DFT results

C16H13BrOS (Cc) by r²SCAN+rVV10 → average volume per atom 10.4 Å³ per atom
tetragonal Zr2Co2In (P4/mbm) by r2SCAN → Néel point 436 K, mean-field critical temperature 717 K, Curie–Weiss temperature 306 K, magnon bandwidth 687 meV, maximum spin wave speed c_max 87 km/s
silver(001) on top of titanium dioxide (101) (anatase structure) by r²SCAN+rVV10 with HSE06 band edges → Ec − EF at the interface 0.188 eV [observed: Ag on TiO2: Schottky barrier for electrons = 0.9 eV (film, approximate, after annealing in air at 250 C, I-V)]
MgZn3O4 (Pmn21), Tm on Zn's site, site 4b at 0.25 0.33 0.5 by r²SCAN with HSE06 band edges (remark: 4f levels left out) → E(0/+1) - E_VBM 3.15 eV, E_CBM - E(0/+1) 0.06 eV